DFT results

## CsCd4P3 (cesium cadmium phosphide) [P4/mmm]
GLLB-SC results
calculated band gap in GLLB-SC: 0.93 eV